Crystal; Functional; Result
tetragonal SrHBr(001)/cubic SrS(100), coincidence cell 2; r²SCAN+rVV10; "work of separation 0.225 J/m2; minimum distance across the interface d_min 3.54 Å; interface dipole Δ -0.0938 eV"
cubic Rh(111)/cubic ZrMo2(111); r²SCAN+rVV10; "work of separation 5.78 J/m2; minimum distance across the interface d_min 2.61 Å; Φ(film) − Φ(substrate) 0.494 eV"